Computed values

Zr<sub>3</sub>HfSc<sub>4</sub>N<sub>8</sub> (R-3m, no. 166) by r2SCAN -> average Bader volume per Sc atom 8.9 Å^3, average Bader volume per Hf atom 10.9 Å^3, average Bader volume per Zr atom 11.1 Å^3, average Bader volume per N atom 13.3 Å^3
NiNb2O6 (Pbcn), at 300 K by r2SCAN+U -> 100 × F<sub>cubic</sub>/F<sub>harmonic</sub> at classical thermal displacements 14, 100 × τ<sub>4ph</sub>⁻¹/τ<sub>total</sub>⁻¹ for heat-carrying modes 3, percentage of lattice thermal conductivity from wave-like tunnelling 9